Simulation summary

Compound	Symmetry	System	Theory	Remark	Result
B1 YBi	-	conduction-band electrons	HSE06 + spin-orbit coupling	-	highest power factor over relaxation time (300 K) 1.1 ×10¹⁰ W/(m K² s); highest power factor over relaxation time (600 K) 4.2 ×10¹⁰ W/(m K² s); highest power factor over relaxation time (900 K) 9.4 ×10¹⁰ W/(m K² s)
BaCa2(CO3)2F2	Cmcm	holes	HSE06 + spin-orbit coupling	-	highest power factor over relaxation time (300 K) 12 ×10¹⁰ W/(m K² s); highest power factor over relaxation time (600 K) 20 ×10¹⁰ W/(m K² s); highest power factor over relaxation time (900 K) 21 ×10¹⁰ W/(m K² s)
K₃LiP₂O₇	No. 20	conduction-band electrons	r2SCAN + spin-orbit coupling	-	highest power factor over relaxation time (300 K) 3.0 ×10¹⁰ W/(m K² s); highest power factor over relaxation time (600 K) 8.6 ×10¹⁰ W/(m K² s); highest power factor over relaxation time (900 K) 16 ×10¹⁰ W/(m K² s)
Sr2Ca3Sb4	P21/c	electrons	HSE06 + spin-orbit coupling	-	highest power factor over relaxation time (300 K) 46 ×10¹⁰ W/(m K² s); highest power factor over relaxation time (600 K) 66 ×10¹⁰ W/(m K² s); highest power factor over relaxation time (900 K) 75 ×10¹⁰ W/(m K² s)
CsLaCdTe₃	No. 63	p-type carriers	HSE06 + spin-orbit coupling	-	highest power factor over relaxation time (with a coefficient of at least 100 microvolt per K, 300 K) 5.5 ×10¹⁰ W/(m K² s)
monoclinic Cu₂SnS₃	-	conduction-band electrons	HSE06 + spin-orbit coupling	-	highest power factor over relaxation time (300 K) 1.2 ×10¹⁰ W/(m K² s); highest power factor over relaxation time (600 K) 6.0 ×10¹⁰ W/(m K² s); highest power factor over relaxation time (900 K) 15 ×10¹⁰ W/(m K² s)
Ba₂YInS₅	No. 36	p-type carriers	r2SCAN + spin-orbit coupling	-	highest power factor over relaxation time (300 K) 5.5 ×10¹⁰ W/(m K² s); highest power factor over relaxation time (600 K) 15 ×10¹⁰ W/(m K² s); highest power factor over relaxation time (900 K) 21 ×10¹⁰ W/(m K² s)
BeP₂	No. 15	p-type carriers	r2SCAN + spin-orbit coupling	The undoped crystal's own electrons and holes change the coefficient by 10 μV/K or more up to 10¹⁸ per cm³ at 900 K, and the second set's often at heavier doping and lower temperature too. Those values hang on the gap, and on giving electrons and holes the same relaxation time. r2SCAN usually makes a gap too narrow. HSE06 gives these bands a gap of 1.53 eV	highest power factor over relaxation time (300 K) 9.8 ×10¹⁰ W/(m K² s); highest power factor over relaxation time (600 K) 33 ×10¹⁰ W/(m K² s); highest power factor over relaxation time (900 K) 58 ×10¹⁰ W/(m K² s)
BaGeOF₄	No. 57	conduction-band electrons	HSE06 + spin-orbit coupling	-	highest power factor over relaxation time (300 K) 3.1 ×10¹⁰ W/(m K² s); highest power factor over relaxation time (600 K) 8.6 ×10¹⁰ W/(m K² s); highest power factor over relaxation time (900 K) 15 ×10¹⁰ W/(m K² s)
Ag₂CdGeS₄	No. 33	p-type carriers	HSE06 + spin-orbit coupling	-	highest power factor over relaxation time (300 K) 9.0 ×10¹⁰ W/(m K² s); highest power factor over relaxation time (600 K) 21 ×10¹⁰ W/(m K² s); highest power factor over relaxation time (900 K) 27 ×10¹⁰ W/(m K² s)
alpha-BaAlF₅	-	conduction-band electrons	r2SCAN + spin-orbit coupling	-	highest power factor over relaxation time (300 K) 2.9 ×10¹⁰ W/(m K² s); highest power factor over relaxation time (600 K) 8.3 ×10¹⁰ W/(m K² s); highest power factor over relaxation time (900 K) 14 ×10¹⁰ W/(m K² s)
Cu₂HgSiSe₂S₂	No. 42	conduction-band electrons	HSE06 + spin-orbit coupling	-	highest power factor over relaxation time (with a coefficient of at least 100 microvolt per K, 300 K) 1.7 ×10¹⁰ W/(m K² s); highest power factor over relaxation time (with a coefficient of at least 100 microvolt per K, 600 K) 6.0 ×10¹⁰ W/(m K² s); highest power factor over relaxation time (with a coefficient of at least 100 microvolt per K, 900 K) 25 ×10¹⁰ W/(m K² s)
ordered Ga₀.₂₅Al₀.₇₅N	No. 31	conduction-band electrons	r2SCAN + spin-orbit coupling	-	highest power factor over relaxation time (300 K) 2.2 ×10¹⁰ W/(m K² s); highest power factor over relaxation time (600 K) 6.2 ×10¹⁰ W/(m K² s); highest power factor over relaxation time (900 K) 11 ×10¹⁰ W/(m K² s)
TeSe	No. 1	conduction-band electrons	HSE06 + spin-orbit coupling	-	highest power factor over relaxation time (with a coefficient of at least 100 microvolt per K, 300 K) 3.8 ×10¹⁰ W/(m K² s)
HgO	P3221	holes	r2SCAN + spin-orbit coupling	-	highest power factor over relaxation time (300 K) 21 ×10¹⁰ W/(m K² s); highest power factor over relaxation time (600 K) 42 ×10¹⁰ W/(m K² s); highest power factor over relaxation time (900 K) 48 ×10¹⁰ W/(m K² s)
Ca3Al3SbSi2O14	P321	holes	HSE06 + spin-orbit coupling	The holes are so heavy that they may hop rather than move in bands, which the calculation assumes	highest power factor over relaxation time (300 K) 9.9 ×10¹⁰ W/(m K² s); highest power factor over relaxation time (600 K) 14 ×10¹⁰ W/(m K² s); highest power factor over relaxation time (900 K) 14 ×10¹⁰ W/(m K² s)
MgBeSn₂As₄	No. 82	p-type carriers	r2SCAN + spin-orbit coupling	The undoped crystal's own electrons and holes change the coefficient by 10 μV/K or more up to 10¹⁸ per cm³ at 900 K, and the second set's often at heavier doping and lower temperature too. Those values hang on the gap, and on giving electrons and holes the same relaxation time. r2SCAN usually makes a gap too narrow. HSE06 gives these bands a gap of 1.20 eV	highest power factor over relaxation time (with a coefficient of at least 100 microvolt per K, 300 K) 7.0 ×10¹⁰ W/(m K² s); highest power factor over relaxation time (with a coefficient of at least 100 microvolt per K, 600 K) 29 ×10¹⁰ W/(m K² s)
BaCuSeF	No. 129	conduction-band electrons	r2SCAN + spin-orbit coupling	-	highest power factor over relaxation time (with a coefficient of at least 100 microvolt per K, 900 K) 21 ×10¹⁰ W/(m K² s)
β-ZrI₂	-	p-type carriers	r2SCAN + spin-orbit coupling	The undoped crystal's own electrons and holes change the coefficient by 10 μV/K or more up to 10¹⁸ per cm³ at 300 K, up to 10²⁰ at 600 K and up to 10²⁰ at 900 K, and the second set's often at heavier doping and lower temperature too. Those values, of which some even have their sign reversed, hang on the gap, and on giving electrons and holes the same relaxation time. r2SCAN usually makes a gap too narrow. HSE06 gives these bands a gap of 0.65 eV	highest power factor over relaxation time (300 K) 6.6 ×10¹⁰ W/(m K² s); highest power factor over relaxation time (600 K) 15 ×10¹⁰ W/(m K² s); highest power factor over relaxation time (900 K) 24 ×10¹⁰ W/(m K² s)
ZnTiO₃	No. 167	conduction-band electrons	HSE06 + spin-orbit coupling	-	highest power factor over relaxation time (300 K) 41 ×10¹⁰ W/(m K² s); highest power factor over relaxation time (600 K) 78 ×10¹⁰ W/(m K² s); highest power factor over relaxation time (900 K) 100 ×10¹⁰ W/(m K² s)
Ca₃As₂P	No. 189	conduction-band electrons	HSE06 + spin-orbit coupling	-	highest power factor over relaxation time (300 K) 18 ×10¹⁰ W/(m K² s); highest power factor over relaxation time (600 K) 50 ×10¹⁰ W/(m K² s); highest power factor over relaxation time (900 K) 83 ×10¹⁰ W/(m K² s)
NbSe₂Cl₂	No. 2	p-type carriers	r2SCAN + spin-orbit coupling	The undoped crystal's own electrons and holes change the coefficient by 10 μV/K or more up to 10¹⁸ per cm³ at 900 K, and the second set's often at heavier doping and lower temperature too. Those values hang on the gap, and on giving electrons and holes the same relaxation time. r2SCAN usually makes a gap too narrow. HSE06 gives these bands a gap of 1.87 eV	highest power factor over relaxation time (300 K) 10 ×10¹⁰ W/(m K² s); highest power factor over relaxation time (600 K) 15 ×10¹⁰ W/(m K² s); highest power factor over relaxation time (900 K) 14 ×10¹⁰ W/(m K² s)
BiGaSe₃	No. 40	p-type carriers	r2SCAN + spin-orbit coupling	The undoped crystal's own electrons and holes change the coefficient by 10 μV/K or more up to 10¹⁸ per cm³ at 900 K, and the second set's often at heavier doping and lower temperature too. Those values hang on the gap, and on giving electrons and holes the same relaxation time. r2SCAN usually makes a gap too narrow. HSE06 gives these bands a gap of 1.48 eV	highest power factor over relaxation time (300 K) 14 ×10¹⁰ W/(m K² s); highest power factor over relaxation time (600 K) 25 ×10¹⁰ W/(m K² s); highest power factor over relaxation time (900 K) 34 ×10¹⁰ W/(m K² s)
CuAlSiSe₄	No. 82	conduction-band electrons	r2SCAN + spin-orbit coupling	-	highest power factor over relaxation time (300 K) 10 ×10¹⁰ W/(m K² s); highest power factor over relaxation time (600 K) 33 ×10¹⁰ W/(m K² s); highest power factor over relaxation time (900 K) 55 ×10¹⁰ W/(m K² s)
monoclinic Rb₂KYF₆	-	p-type carriers	r2SCAN + spin-orbit coupling	The holes are so heavy that they may hop rather than move in bands, which the calculation assumes	highest power factor over relaxation time (300 K) 2.9 ×10¹⁰ W/(m K² s); highest power factor over relaxation time (600 K) 3.3 ×10¹⁰ W/(m K² s); highest power factor over relaxation time (900 K) 3.4 ×10¹⁰ W/(m K² s)
pyrite-type PbO₂	No. 205	conduction-band electrons	r2SCAN + spin-orbit coupling	The undoped crystal's own electrons and holes change the coefficient by 10 μV/K or more up to 10¹⁹ per cm³ at 300 K, up to 10²⁰ at 600 K and up to 10²⁰ at 900 K, and the second set's often at heavier doping and lower temperature too. Those values, of which some even have their sign reversed, hang on the overlap, and on giving electrons and holes the same relaxation time. r2SCAN can close a real gap. HSE06 gives these bands no gap	highest power factor over relaxation time (300 K) 1.7 ×10¹⁰ W/(m K² s); highest power factor over relaxation time (600 K) 5.3 ×10¹⁰ W/(m K² s); highest power factor over relaxation time (900 K) 9.2 ×10¹⁰ W/(m K² s)
Cd₅(BO₃)₃F	No. 8	p-type carriers	HSE06 + spin-orbit coupling	The holes are so heavy that they may hop rather than move in bands, which the calculation assumes	highest power factor over relaxation time (300 K) 8.9 ×10¹⁰ W/(m K² s); highest power factor over relaxation time (600 K) 9.7 ×10¹⁰ W/(m K² s); highest power factor over relaxation time (900 K) 10 ×10¹⁰ W/(m K² s)
BaMgPF	No. 129	p-type carriers	r2SCAN + spin-orbit coupling	-	highest power factor over relaxation time (300 K) 21 ×10¹⁰ W/(m K² s); highest power factor over relaxation time (600 K) 44 ×10¹⁰ W/(m K² s); highest power factor over relaxation time (900 K) 68 ×10¹⁰ W/(m K² s)
ordered Mg₀.₅Zn₀.₅Te	No. 115	conduction-band electrons	r2SCAN + spin-orbit coupling	-	highest power factor over relaxation time (300 K) 4.1 ×10¹⁰ W/(m K² s); highest power factor over relaxation time (600 K) 15 ×10¹⁰ W/(m K² s); highest power factor over relaxation time (900 K) 36 ×10¹⁰ W/(m K² s)
Ca₃Cu₂Zn₂As₄	No. 164	p-type carriers	r2SCAN + spin-orbit coupling	The undoped crystal's own electrons and holes change the coefficient by 10 μV/K or more up to 10¹⁸ per cm³ at 300 K, up to 10¹⁹ at 600 K and up to 10²⁰ at 900 K, and the second set's often at heavier doping and lower temperature too. Those values hang on the gap, and on giving electrons and holes the same relaxation time. r2SCAN usually makes a gap too narrow. HSE06 gives these bands a gap of 0.61 eV	highest power factor over relaxation time (300 K) 5.2 ×10¹⁰ W/(m K² s); highest power factor over relaxation time (600 K) 13 ×10¹⁰ W/(m K² s); highest power factor over relaxation time (900 K) 18 ×10¹⁰ W/(m K² s)
Sr₂Ca₂BiSbO	No. 107	conduction-band electrons	r2SCAN + spin-orbit coupling	The undoped crystal's own electrons and holes change the coefficient by 10 μV/K or more up to 10¹⁸ per cm³ at 900 K, and the second set's often at heavier doping and lower temperature too. Those values hang on the gap, and on giving electrons and holes the same relaxation time. r2SCAN usually makes a gap too narrow. HSE06 gives these bands a gap of 0.90 eV	highest power factor over relaxation time (300 K) 2.7 ×10¹⁰ W/(m K² s); highest power factor over relaxation time (600 K) 7.0 ×10¹⁰ W/(m K² s); highest power factor over relaxation time (900 K) 16 ×10¹⁰ W/(m K² s)
SrCuNb₂O₆F	No. 119	p-type carriers	HSE06 + spin-orbit coupling	The holes are so heavy that they may hop rather than move in bands, which the calculation assumes	highest power factor over relaxation time (300 K) 6.0 ×10¹⁰ W/(m K² s); highest power factor over relaxation time (600 K) 8.0 ×10¹⁰ W/(m K² s); highest power factor over relaxation time (900 K) 8.0 ×10¹⁰ W/(m K² s)